Task: estimate the MACE-MPA-0 (machine-learned potential) result for HfNi2P2 (#139).
Answer: unit cell volume (Z = 2) 129.5 Å³

Q: What does PET-OMat-S (machine-learned potential) give for Pd3RhNi4As2P2 (I4mm)?
A: The unit cell volume (Z = 2) is 322.1 Å³.